Computed values

Formula, Symmetry, Method, Result
LaInAl, Pnma, DFT-r2SCAN, volume of the unit cell (Z = 4) 314.0 Å³; volume per atom 26.17 Å³
LaAuIn₃, I4mm, vdW-DF3-opt1, volume of the unit cell 249.9 Å³; number of formula units Z 2; volume per atom 24.99 Å³
Fe₇O₁₂, R-3, r²SCAN+U, "cell volume (hexagonal axes, Z = 3) 571.7 Å³; volume per atom 10.03 Å³"
Ca₂CuAuZn₄Sn₂, Amm2, rev-vdW-DF2, unit cell volume 427.2 Å³; number of formula units Z 2
K₂BiInI₆, R3, r²SCAN+rVV10, "volume of the conventional unit cell (hexagonal axes, 30 atoms) 1367 Å³"
Cr₂IrPt, Pmm2, DFT-r2SCAN, volume of the conventional unit cell 55.88 Å³; number of atoms in the cell 4
Si₃GeSn₂, I-4m2, MACE-MPA-0 (machine-learned potential), unit cell volume (12 atoms) 305.6 Å³; volume per atom 25.47 Å³
B1 caesium bromide, -, DFT-r2SCAN, volume of the unit cell 392.2 Å³; number of atoms in the cell 8